According to PET-OMat-S (machine-learned potential), trigonal Pb3Ge2Si (#156) has a unit cell volume (Z = 1) of 195.7 Å³.